DFT results

- cubic copper cobaltite in Fd$\bar{3}$m, no. 227: LDA total magnetic moment 0.00 μB per formula unit
- hexagonal Zr$_6$MnSe$_2$ in P$\bar{6}$2m, no. 189: r²SCAN total magnetic moment 2.01 μB per formula unit
- hexagonal ScNiAs in P$\bar{6}$2m, no. 189: r²SCAN+rVV10 total magnetic moment 0.00 μB per formula unit
- Hf2MnAs2 in Cm: r²SCAN (remark: another spin order may be lower) total magnetic moment 3.33 μB per formula unit